First-principles data

Q: What does r²SCAN+rVV10 give for Sc2SnTe4 (No. 12)?
A: The conventional cell volume is 438.5 Å³ and the number of formula units Z is 2.